At the HSE level, a chromium-for-copper substitution (Cr<sub>Cu</sub>) in tetragonal Cu<sub>2</sub>BeSiS<sub>4</sub> in I-42m (remark: further charges may be stable) shows a transition level above valence band (+1/0) of 0.85 eV, a transition level below conduction band (+1/0) of 1.86 eV, a transition level above valence band (0/-2) of 2.58 eV and a transition level below conduction band (0/-2) of 0.13 eV.
According to r2SCAN with HSE06 band edges, the bromine self-interstitial (Br<sub>i</sub>) in triclinic RbSbBrF<sub>3</sub> in P-1 has a transition level above valence band (+1/0) of 1.43 eV, a transition level below conduction band (+1/0) of 3.35 eV, a transition level above valence band (0/-1) of 1.63 eV and a transition level below conduction band (0/-1) of 3.14 eV.
At the HSE level, Na on Ca's site next to O on F's site in CaF2 in Fm-3m (remark: the host may rearrange around Na_Ca–O_F(0)) shows a transition level above valence band (0/-1) of 2.99 eV and a transition level below conduction band (0/-1) of 6.46 eV.
According to HSE, S on O's site in Ti2O(PO4)2 in P-1 (site 2i at 0.13 0.78 0.98) has a transition level above valence band (+2/+1) of 1.58 eV, a transition level below conduction band (+2/+1) of 3.21 eV, a transition level above valence band (+1/0) of 1.75 eV and a transition level below conduction band (+1/0) of 3.05 eV.
At the HSE level, a copper antisite on the lanthanum site (Cu<sub>La</sub>) in hexagonal La<sub>3</sub>CuGeSe<sub>7</sub> in P6<sub>3</sub> shows a transition level above valence band (+2/+1) of 0.01 eV, a transition level below conduction band (+2/+1) of 2.14 eV, a transition level below conduction band (+1/0) of 1.94 eV and a transition level below conduction band (0/-1) of 1.93 eV.
According to DD-RSH-CAM, a lead-for-bismuth substitution (Pb<sub>Bi</sub>) in mullite-type Bi<sub>2</sub>Al<sub>4</sub>O<sub>9</sub> has a transition level above valence band (+1/0) of 1.30 eV, a transition level below conduction band (+1/0) of 3.93 eV, a transition level above valence band (0/-1) of 1.87 eV and a transition level below conduction band (0/-1) of 3.36 eV.
According to HSE, the oxygen self-interstitial (O<sub>i</sub>) in hexagonal ZnO in P6<sub>3</sub>mc has a transition level above valence band (+1/0) of 0.33 eV and a transition level below conduction band (+1/0) of 2.11 eV.
According to HSE, a nitrogen-for-sulfur substitution (N<sub>S</sub>) in cubic Na<sub>3</sub>AsS<sub>3</sub> in P2<sub>1</sub>3 has a transition level above valence band (+2/+1) of 0.24 eV, a transition level below conduction band (+2/+1) of 3.20 eV, a transition level above valence band (+1/0) of 1.02 eV, a transition level below conduction band (+1/0) of 2.41 eV, a transition level above valence band (0/-1) of 1.50 eV and a transition level below conduction band (0/-1) of 1.93 eV.
At the HSE level, a hydrogen interstitial (H<sub>i</sub>) in CaC2-type BaO<sub>2</sub> shows a transition level above valence band (+1/-1) of 1.08 eV and a transition level below conduction band (+1/-1) of 2.74 eV.
According to DD-RSH-CAM, Zn on Se's site in MgZn3Se4 in P-43m has a transition level above valence band (+2/+1) of 2.10 eV, a transition level below conduction band (+2/+1) of 1.23 eV, a transition level above valence band (+1/0) of 2.24 eV, a transition level below conduction band (+1/0) of 1.10 eV, a transition level above valence band (0/-1) of 2.97 eV and a transition level below conduction band (0/-1) of 0.37 eV.
According to r2SCAN+rVV10 with HSE06 band edges, a hydrogen interstitial (H<sub>i</sub>) in SiS2-type BeI<sub>2</sub> has a transition level above valence band (+1/-1) of 1.62 eV and a transition level below conduction band (+1/-1) of 3.16 eV.
At the HSE level, a magnesium-for-lanthanum substitution (Mg<sub>La</sub>) in cubic La<sub>3</sub>Au<sub>3</sub>Bi<sub>4</sub> in I-43d shows a transition level above valence band (0/-1) of 0.01 eV and a transition level below conduction band (0/-1) of 0.76 eV.
According to r2SCAN+rVV10 with HSE06 band edges, an arsenic-for-germanium substitution (As<sub>Ge</sub>) in antiperovskite Sr<sub>3</sub>GeO in Pnma (remark: further charges may be stable) has a transition level above valence band (+1/0) of 0.73 eV and a transition level below conduction band (+1/0) of 0.01 eV.
According to HSE, a nitrogen-for-oxygen substitution paired with a silicon-for-hafnium substitution (N<sub>O</sub>–Si<sub>Hf</sub>) in m-HfO<sub>2</sub> (remark: N_O–Si_Hf(+4) has rearranged away from the named sites) has a transition level above valence band (+4/+3) of 1.03 eV and a transition level below conduction band (+4/+3) of 4.65 eV.
According to r²SCAN, a lithium-for-zinc substitution paired with a nitrogen-for-selenium substitution (Li<sub>Zn</sub>–N<sub>Se</sub>) in ZnSe (remark: the host may rearrange around Li_Zn–N_Se(+1)) has a transition level above valence band (+1/-1) of -0.28 eV.
At the HSE level, an oxygen antisite on the fluorine site (O<sub>F</sub>) in monoclinic AgSO<sub>3</sub>F in P2<sub>1</sub> (Wyckoff site 2a, x = 0.26, y = 0.12, z = 0.53) (remark: further charges may be stable) shows a transition level above valence band (0/-1) of 1.00 eV and a transition level below conduction band (0/-1) of 3.39 eV.